DFT results

formula  space group  theory  remark  total magnetic moment per formula unit [μB]
La3Ni4  Cmcm, orthorhombic  r²SCAN  -  0.00
Ag3Fe  Fm-3m, cubic  AM05  another spin order may be lower  2.99
LiMnBr4  I-4, tetragonal  DD-RSH-CAM  -  0.00
RaRhP  P213  r²SCAN  -  0.00
NiCoMn2O6  R3, rhombohedral  r²SCAN+U  -  1.0
Ti2NH  P2_1/m, monoclinic  PBEsol  -  0.00
KBi(CO3)2  C2/c, monoclinic  HSE06  -  0.00
Na6Ag4Mg5Si5O20  Pc, monoclinic  r²SCAN+rVV10  -  0.00
Rb2LiVCl6  C2/m, monoclinic  r²SCAN+U  -  2.0
CuCdCr4O8  I-4m2, tetragonal  r²SCAN+U  -  0.00
iron thiogallate  I-4, tetragonal  r²SCAN  -  0.00
cobalt orthosilicate  Pnma, orthorhombic  r²SCAN  the magnetic order is undecided  0.00
TaW2Si6  C222, orthorhombic  r²SCAN  -  0.00
FeCuSb2O6  R3  HLE17  doubtful: the run may have ended in a false, metastable or unconverged electronic or spin state; another spin order may be lower  1.81
CaCdSe2  P2/m  r²SCAN  -  0.00
NaAg7MnGa7O8S8  P1  r²SCAN  the magnetic order is undecided  4.00